Calculated properties

r²SCAN run on cubic BaSr3Ag intermetallic (Pm-3m) finished: E_above_hull = 30 meV atom⁻¹, cohesive energy E_c = 2.15 eV atom⁻¹, N(E_F) = 0.82 per eV per atom, bare Sommerfeld coefficient = 9.70 mJ/(mol K²), theoretical density = 3.29 g cm⁻³
PET-MAD, harmonic, on a structure that the potential relaxed and DFT didn't run on MgScSbO5 (Cmc21) finished: upper edge divided by lower edge of the lowest-frequency gap in the phonon spectrum computed with a machine-learning force field (1 without a gap) = 1.06, ZPE (MLIP) = 72.4 meV atom⁻¹, vibrational entropy at 298 K by a learned potential = 135.2 J/(mol K)
r²SCAN run on monoclinic KH5P2O8 (P21/c) finished: S_vib(50 K) = 35 J/(mol K), S_vib(100 K) = 90 J/(mol K), S_vib(200 K) = 176 J/(mol K), S_vib(298 K) = 246 J/(mol K), S_vib(600 K) = 419 J/(mol K), S_vib(1000 K) = 582 J/(mol K)
PBEsol+DMFT run on hexagonal barium palladium arsenide (BaPdAs) (P-6m2), (11-20) surface plane, 10.8 Å thick film finished: coefficient of the T-linear term in the electronic heat capacity = 5.250 mJ/(mol K²)